Computed values

Compound  Symmetry  Functional  Volume [Å³ per atom]
CaLaC  R3m, #160  r2SCAN  28.2